Computed values

Q: What does r2SCAN meta-GGA give for CaMg4Ag5 (P4/mmm)?
A: The modulus of rigidity is 24.4 GPa, the E-modulus is 64.8 GPa, the Poisson's coefficient ν is 0.33, the density is 5.80 g/cm^3, the bulk modulus of elasticity is 62.1 GPa and the AU is 3.2.

Q: What does r2SCAN meta-GGA give for YCoAl4 (Pmma)?
A: The modulus of rigidity is 77.5 GPa, the E-modulus is 186 GPa, the Poisson's coefficient ν is 0.20, the density is 4.20 g/cm^3, the bulk modulus of elasticity is 104 GPa and the AU is 0.22.

Task: estimate the r2SCAN meta-GGA result for Ta₆Ga₅ (P6₃/mmc, No. 194).
Answer: modulus of rigidity 91.5 GPa, E-modulus 234 GPa, Poisson's coefficient ν 0.28, density 12.8 g/cm^3, bulk modulus of elasticity 176 GPa and AU 0.14

Task: estimate the r2SCAN meta-GGA result for ScOs₂Sb (Fm3̄m, No. 225).
Answer: modulus of rigidity 117 GPa and E-modulus 300 GPa

Q: What does r2SCAN meta-GGA give for BaSnF₆ (barium hexafluorostannate) (R3̄, No. 148)?
A: The modulus of rigidity is 26.3 GPa, the E-modulus is 65.6 GPa, the Poisson's coefficient ν is 0.25, the density is 5.25 g/cm^3, the bulk modulus of elasticity is 42.7 GPa and the AU is 0.77.

Task: estimate the r2SCAN meta-GGA result for Y4Ru3Rh (P4/mmm).
Answer: modulus of rigidity 50.6 GPa, E-modulus 133 GPa, Poisson's coefficient ν 0.31, density 8.08 g/cm^3, bulk modulus of elasticity 119 GPa and AU 0.38

Task: estimate the r2SCAN meta-GGA result for ScTa₅C₅ (C2/m, No. 12).
Answer: modulus of rigidity 178 GPa, E-modulus 440 GPa, Poisson's coefficient ν 0.24, density 12.6 g/cm^3, bulk modulus of elasticity 278 GPa and AU 0.14

Q: What does r2SCAN meta-GGA give for SrYF₅ (C2/c, No. 15)?
A: The modulus of rigidity is 32.1 GPa, the E-modulus is 85.4 GPa, the Poisson's coefficient ν is 0.33, the density is 4.74 g/cm^3, the bulk modulus of elasticity is 81.5 GPa and the AU is 2.2.

Q: What does r2SCAN+rVV10 give for cubic antiperovskite Sr₃SnO?
A: The modulus of rigidity is 42 GPa and the E-modulus is 98 GPa.

Q: What does r2SCAN+rVV10 give for Tl₂Sn₂S₃ (C2/c, No. 15)?
A: The modulus of rigidity is 11 GPa and the E-modulus is 29 GPa.

Task: estimate the r2SCAN meta-GGA result for SrIn₅Ga₂ (Immm, No. 71).
Answer: modulus of rigidity 10.2 GPa, E-modulus 28.2 GPa, Poisson's coefficient ν 0.39, density 6.35 g/cm^3, bulk modulus of elasticity 41.7 GPa and AU 1.3

Task: estimate the r2SCAN+rVV10 result for Sr2BiI (Fd-3m).
Answer: modulus of rigidity 15 GPa and E-modulus 37 GPa

Task: estimate the r2SCAN meta-GGA result for CaAuZn₂ (Cmcm, No. 63).
Answer: modulus of rigidity 23.3 GPa, E-modulus 63.0 GPa, Poisson's coefficient ν 0.35, density 7.87 g/cm^3, bulk modulus of elasticity 69.5 GPa and AU 0.67

Task: estimate the r2SCAN meta-GGA result for Ba3SrO4 (Pm-3m).
Answer: modulus of rigidity 41.0 GPa, E-modulus 105 GPa, Poisson's coefficient ν 0.28, density 5.74 g/cm^3, bulk modulus of elasticity 79.1 GPa and AU 0.04